DFT results

With r2SCAN meta-GGA, we obtain for Zr2Hf2S3O3 [Cm, No. 8] a cell volume V (20 atoms) of 317.2 Å³. Calculations on ZnNa2F4 [Fd-3m, No. 227] with r2SCAN meta-GGA yield a cell volume V of 725.8 Å³ and a number of formula units Z of 8.